Calculated properties

AgF3 in P3221 / r2SCAN / volume of the unit cell (Z = 6) 343.9 Å³
TiSnBa₂O₆ in Amm2, #38 / SevenNet-l3i5 (machine-learned potential) / volume of the unit cell (Z = 2) 282.9 Å³
Al₂Ga₂TeS₃Se₂ in P1, #1 / MACE-MPA-0 (machine-learned potential) / volume of the unit cell 258.0 Å³ / number of formula units Z 1 / volume per atom 25.80 Å³
AuFeSr₂P₂ in P-6m2, #187 / HISS (remark: not the ground state; doubtful) / volume of the unit cell (Z = 1) 136.2 Å³ / volume per atom 22.70 Å³
Zn2SeS in Cm / LDA / volume of the unit cell 323.6 Å³ / number of formula units Z 4 / volume per atom 20.22 Å³
La5CoGa2 in Pbam / r2SCAN / volume of the unit cell 463.0 Å³ / number of atoms in the cell 16
W₃ZrGe₂ in I4mm, #107 / PET-MAD-S 1.6 (machine-learned potential) (remark: doubtful: it relaxed to a cell whose proportions differ from the given one's by over 8%) / volume of the unit cell (12 atoms) 198.8 Å³
rock-salt lead telluride / r²SCAN+rVV10 / volume of the unit cell 273.3 Å³ / number of formula units Z 4
Bi₂CuY in P4/nmm, #129 / r2SCAN / volume of the unit cell 197.4 Å³ / number of formula units Z 2
Rb2LiGdCl6 in Fm-3m / PBE / volume of the unit cell 1166 Å³ / number of formula units Z 4
thallium triiodide in P-3c1, #165 / r²SCAN+rVV10 / volume of the unit cell 921.4 Å³ / number of formula units Z 6 / volume per atom 38.39 Å³
gamma-CuTi / EAM (force field) / volume of the unit cell 59.40 Å³ / number of formula units Z 2